Simulation summary

## Y4GeAs3 in Pm-3m
r²SCAN results
nearest-neighbour bond length d(Y–As): 2.92 Å
nearest-neighbour bond length d(Y–Ge): 2.92 Å

## Ag2HgGeS4 in Pc, electrons
r2SCAN + SOC results
remark: The undoped crystal's own electrons and holes change the coefficient by 10 μV/K or more up to 10¹⁸ per cm³ at 900 K, and the second set's often at heavier doping and lower temperature too. Those values hang on the gap, and on giving electrons and holes the same relaxation time. r2SCAN usually makes a gap too narrow. HSE06 gives these bands a gap of 1.54 eV
S (900 K, doping 1e+18 cm⁻³): -384 μV/K
S (900 K, doping 1e+19 cm⁻³): -208 μV/K
S (900 K, doping 1e+20 cm⁻³): -78 μV/K